Computed values

1. YB₁₂ in Fm3̄m: r²SCAN volume-specific absorption cross-section σ_abs/V of a small sphere in H₂O (400–700 nm) 11 μm²/μm³, volume-specific absorption cross-section σ_abs/V of a small sphere in H₂O (700–1350 nm) 17 μm²/μm³
2. UKRb₂F₆ in P2₁/c: r2SCAN+U closest U–F contact distance 2.32 Å, closest K–F contact distance 2.60 Å, closest Rb–F contact distance 2.79 Å
3. AlGa₂Ti₆ in P6̄2m: r²SCAN plasma energy ħω_p 2.35 eV, Fermi velocity vF (rms) 2.12 ×10⁵ m/s, bulk resistivity × electron mean free path 20.0 ×10⁻¹⁶ Ω m², minimum plasma energy ħω_p 1.47 eV, Drude plasma energy (maximum over directions) 3.50 eV, resistivity–mean free path product along the best axis 9.69 ×10⁻¹⁶ Ω m²
4. AuK₂Sb in Cmcm: r²SCAN elastic shear modulus 9 GPa, Young's modulus (Y) 23 GPa
5. Mg2IrPd in P4/mmm, 193Ir Mössbauer spectrum: r²SCAN Ir isomer shift relative to Ir metal -0.35 mm/s
6. GaRuSc₂ in P4/mmm: r²SCAN average imaginary part of the interband relative permittivity (800–2500 nm) 24
7. 2H delafossite AlCuO₂, substitutional chromium on the copper site: r2SCAN with HSE06 band edges zero-phonon line energy E_ZPL for capture of an electron by the defect with charge +1 2.05 eV, Franck–Condon shift for electron capture at charge +1 0.24 eV, mean energy of the phonons coupled to electron capture by a center of charge +1 97 meV, lower-bound Huang-Rhys factor for capture of an electron by the defect with charge +1 2.5, classical barrier for nonradiative electron capture in the +1 charge state 3.36 eV, free-to-bound emission peak (radiative electron capture, initial q = +1) 1.81 eV
8. GaIn₅As₃Sb₃ in P3m1, neutral indium vacancy defect (site 4 of 5), 36 atoms per supercell, pure elements as reference: PBEsol E_form 3.14 eV